formula  space group  method  result
Mo$_{3}$GeSi$_{5}$  I4mm, No. 107  PBEsol+DMFT  largest lasting moment of a d shell in the paramagnet 0.059 μB; largest instantaneous moment of a d shell 1.682 μB; mass enhancement of the quasiparticles 1.057
C$_{13}$H$_{11}$NO$_{4}$  P$\bar{1}$, No. 2  r2SCAN+rVV10  electrons per atom (filled shells, N 2p) 3.6; band centre from the valence band top (filled shells, N 2p) -3.77 eV